DFT results

trigonal Mg4Nb2O9 (0001) covered by trigonal MgBr2 (0001) was studied in r2SCAN+rVV10 with HSE06 band edges, where its valence offset (film less substrate) equals -1.48 eV and its conduction offset (film less substrate) equals -1.26 eV.
La3AgSnS7 [P63, #173] was studied in r²SCAN, where its volume equals 24.0 Å³/atom.
Within AM05, LaY5As6 [C2/m, #12] (remark: doubtful: it includes the strain energy of another functional's geometry) is found to have an energy of formation of -1.53 eV/atom.
pyrite-type copper ditelluride was studied in PBEsol with spin–orbit coupling, where its superconducting gap equals 0.10 meV, its London penetration depth equals 77 nm, its coherence length equals 590 nm, its Sommerfeld coefficient with phonon enhancement equals 5.1 mJ/(K² mol of formula units), its states of both spins at Fermi level equals 0.48 per eV per atom and its plasma energy equals 3.1 eV.
Within r²SCAN, LaMg4Cu [Pmma, #51] is found to have a nearest neighbours (Mg–Cu) of 2.62 Å and a nearest neighbours (La–Cu) of 3.04 Å.
Within r2SCAN+rVV10, Cs5RuO4F2 [Amm2, #38] is found to have an electron density of states mass of 12 m_e, an effective density of conduction states at 300 K of 9.8e+20 per cm³, a distance to the next conduction band of its spin of 0.79 eV, a distance to the conduction bottom of the other spin of 0.49 eV, a hole mass of 13 m_e and a hole density of states mass of 8.6 m_e.
Within r2SCAN+rVV10, a cubic SrO (100)/HfO2 (100) [Pca21] stack is found to have a work of separation of 1.42 J/m², a shortest distance across of 2.14 Å and an interface dipole of -3.17 eV.
Within r²SCAN, Mn2ZnGa2 [C2/m, #12] is found to have an elastic constant (C44) of 16.2 GPa, an elastic constant (C55) of 54.8 GPa, an elastic constant (C66) of 49.8 GPa, an elastic constant (C15) of -13.6 GPa, an elastic constant (C25) of -9.3 GPa and an elastic constant (C35) of -31.4 GPa.
Within rMS-RPBEl, Hf4BiAsP2 [P-6m2, #187] is found to have a density of states within about 0.4 eV of the Fermi level of 0.270 states/eV per atom.
3C-aluminium nitride was studied in DD-r2SCANH, where its calculated band gap equals 5.60 eV. When it is measured, the band gap is 5.4 eV (zincblende, 298 K).
Within r2SCAN+rVV10, WO(P2O7) [Pnma] is found to have a hole density of states mass of 6.2 m_e, an effective density of valence states at 300 K of 3.8e+20 per cm³ and a distance to the next valence band of 0.00 eV.
a-ITO (In:Sn = 71:29) was studied in r2SCAN+rVV10 (remark: a learned potential made the glass), where its Cahill-Pohl minimum thermal conductivity at 300 K equals 0.92 W/(m K), its Cahill-Pohl minimum thermal conductivity at high temperature equals 1.0 W/(m K), its longitudinal speed of sound equals 5.12 km/s and its transverse speed of sound equals 2.58 km/s.
Ca3Al2Si4 [C2/m, #12] was studied in r²SCAN, where its resistivity times mean free path along worst axis equals 506 ×10⁻¹⁶ Ω m².
Within G₀W₀@r2SCAN, MgCuSi [P63/mmc, #194] is found to have a lifetime of electrons at 2 eV by G0W0 of 11.3 fs, an inelastic mean free path of electrons at 2 eV by G0W0 of 9.7 nm, an inelastic mean free path of electrons at 5 eV by G0W0 of 2.3 nm, a lifetime of holes at 2 eV by G0W0 of 8.0 fs and an inelastic mean free path of holes at 2 eV by G0W0 of 6.1 nm.
Within PBEsol, LiZrPdAl [F-43m] (remark: doubtful) is found to have a mean electronic relative permittivity of 21.33 and a long-wavelength refractive index (mean over directions) of 4.618.
A vacant Sn site (Va(Sn)) in PbSnTe2 [R3m, #160] was studied in r2SCAN+rVV10 with HSE06 band edges, where its transition level above valence band (0/-1) equals 0.01 eV, its transition level below conduction band (0/-1) equals 0.52 eV, its transition level above valence band (-1/-2) equals 0.02 eV and its transition level below conduction band (-1/-2) equals 0.50 eV.
Sr4CoTaO8 [Cmmm, #65] (at T = 600 K) was studied in r2SCAN+U, where its lattice thermal conductivity (a) equals 3.6 W/(m K), its lattice thermal conductivity (b) equals 2.8 W/(m K) and its lattice thermal conductivity (c) equals 3.5 W/(m K).
AgV2F12 [P-1, #2] was studied in r2SCAN+rVV10 and HSE06, where its strongest infrared line equals 710 cm-1, its strongest infrared line's intensity equals 1105 km/mol, its total infrared intensity equals 6649 km/mol and its highest polar longitudinal frequency equals 825 cm-1.
Within LDA, VPt2SSe5 [P3m1, #156] (FM) (remark: doubtful: it includes the strain energy of another functional's geometry) is found to have an energy of formation of -0.43 eV/atom.
PtO2 on BiITe was studied in r2SCAN+rVV10, where its binding energy equals 14.9 meV/Å² and its spacing equals 3.05 Å.
Ti2WZn [Fm-3m, #225] was studied in r²SCAN, where its interband ε2 (0.5 eV) equals 39, its interband ε2 (0.75 eV) equals 19, its interband ε2 (1 eV) equals 36, its interband ε2 (1.25 eV) equals 61, its interband ε2 (1.5 eV) equals 45 and its interband ε2 (2 eV) equals 24.
yttrium disilicide [P6/mmm, #191] was studied in revPBE+D3, where its energy of formation equals -0.67 eV/atom.
Within r2SCAN+rVV10, Ba2Sr3Sb4 [P21/c] is found to have a mean electron mass of 0.86 m_e.
Ba2SnTe3 [C2/m] was studied in r2SCAN+rVV10, where its net moment equals 0.00 μB/atom.
InGaAsP [P-4m2, #115] was studied in HISS, where its volume equals 23.7 Å³/atom.
Zr2WPt [P4/mmm] was studied in r²SCAN, where its plasma frequency equals 4.69 eV, its rms Fermi velocity equals 5.08 ×10⁵ m/s, its resistivity times mean free path equals 12.6 ×10⁻¹⁶ Ω m², its lowest plasma frequency equals 3.87 eV, its highest plasma frequency equals 5.05 eV and its resistivity times mean free path along best axis equals 10.6 ×10⁻¹⁶ Ω m².
Within r2SCAN+rVV10 shifted to the HSE06 gap, defect chalcopyrite mercury indium selenide is found to have a refractive index at 589 nm (across c) of 3.02 and a refractive index at 589 nm (along c) of 3.07.
Within r2SCAN and r2SCAN+rVV10, BaIn2Te2Se2 [Cccm] is found to have a static permittivity of 10.6.
Mo3Se2S2 [C2/m] was studied in SCAN+rVV10, where its density of states within about 0.2 eV of the Fermi level equals 0.655 states/eV per atom.
Within r²SCAN, Zr6C2NSe3 [C2/m] is found to have an absorption of a small sphere in water (400 to 700 nm) of 17 μm²/μm³ and an absorption of a small sphere in water (700 to 1350 nm) of 5.6 μm²/μm³.
Within HSE06+BSE, Rb2SCl6 [Fm-3m] (+1% uniaxial strain along [111], other dimensions held) is found to have a binding energy of the lowest direct exciton of 1.066 eV and an energy of the lowest bright exciton of 2.398 eV.
BeZn3SeTe3 [Pmm2, #25] was studied in PET-OMat-S (machine-learned potential), where its energy of formation equals -0.49 eV/atom.